ZnOsAs2 (R3m)
functional: PBEsol
cell volume (hexagonal axes): 255.0 Å³
number of formula units Z: 3

NbSnPtSe6 (R3)
functional: optB88-vdW
unit cell volume (hexagonal axes, Z = 3): 684.6 Å³

monoclinic copper(II) chromate (C2/c)
functional: r2SCAN
volume of the unit cell (24 atoms): 348.0 Å³

rhombohedral ZnMg2Cd2Se5 (R3m)
functional: PBEsol
unit-cell volume (hexagonal axes): 784.7 Å³
number of formula units Z: 3

cubic ruthenium diselenide
functional: vdW-DF-cx
cell volume: 210.2 Å³
number of atoms in the cell: 12
volume per atom: 17.52 Å³

monoclinic Zn2CdMg3Te6 (Pm)
functional: SevenNet-0 (machine-learned potential)
cell volume V: 396.7 Å³
number of atoms in the cell: 12
volume per atom: 33.06 Å³

tetragonal SnSrRb2Te4 (I-42m)
functional: PBEsol
conventional cell volume (Z = 2): 597.7 Å³
volume per atom: 37.36 Å³

tetragonal Ir9CrNb2 (P4/mmm)
functional: r2SCAN
conventional cell volume: 174.1 Å³
number of atoms in the cell: 12

tetragonal Sn2HgMgS4 (I-42m)
functional: r2SCAN
unit cell volume: 346.1 Å³
number of formula units Z: 2
volume per atom: 21.63 Å³

SnSe2 (I-42d)
functional: PBEsol
cell volume (12 atoms): 361.7 Å³

rhombohedral Gd3Rb2AsS4 (R3m)
functional: PBE
volume of the unit cell (hexagonal axes, 30 atoms): 841.2 Å³

trigonal YMnO5B (P3)
functional: r2SCAN+U
volume of the unit cell: 519.8 Å³
number of formula units Z: 6

GdCuW2O8 (P-1)
functional: PBE+U
conventional cell volume: 316.6 Å³
number of formula units Z: 2

tetragonal NbLi4O4 (I4/m)
functional: PBE
cell volume V (18 atoms): 198.8 Å³

Sn3CdS2Se2 (R-3m)
functional: r2SCAN
conventional cell volume (hexagonal axes, Z = 3): 595.9 Å³

RbBiF6 (P63/mmc)
functional: r2SCAN
unit cell volume (16 atoms): 439.7 Å³

antiperovskite GaNi3C
functional: r2SCAN+rVV10
unit cell volume (5 atoms): 52.12 Å³

Cs2PdSe8 (I41/acd)
functional: r2SCAN+D4
unit cell volume (Z = 8): 2957 Å³
volume per atom: 33.60 Å³

SC16 GaAs (Pa-3)
functional: LDA
volume of the unit cell (Z = 8): 326.3 Å³

cubic Sn3Ge4C (P-43m)
functional: LDA
unit-cell volume (8 atoms): 180.6 Å³
volume per atom: 22.58 Å³

monoclinic ThCeCa2As4 (P2/m)
functional: r2SCAN+rVV10
unit-cell volume: 214.2 Å³
number of formula units Z: 1

rhombohedral CuPtBa2 (R3m)
functional: PET-OMat-S (machine-learned potential)
unit-cell volume (hexagonal axes): 450.7 Å³
number of formula units Z: 3

rhombohedral AuGd15Ca8O32 (R-3m)
functional: HSE06
volume of the unit cell (hexagonal axes): 2743 Å³
number of formula units Z: 3

rhombohedral TiFe2MnO6 (R3)
functional: r2SCAN+U
cell volume (hexagonal axes, 30 atoms): 313.8 Å³